Computed values

formula & space group & system & theory & refractive index at 589 nm with excitons & measured \\
\hline
CdB2GeO6 & R-3, No. 148 & - & HSE06+BSE & 1.879 & - \\
HfPtSi & F-43m, No. 216 & under 2.5 GPa pressure & HSE06+BSE & 4.476 & - \\
cubic aluminium nitride & F-43m, No. 216 & under 4 GPa pressure & HSE06+BSE & 2.255 & AlN (phase not stated) at ambient pressure: refractive index = 2.2 (visible light) \\
Ca2RuH6 & Fm-3m & - & G0W0+BSE & 2.146 & - \\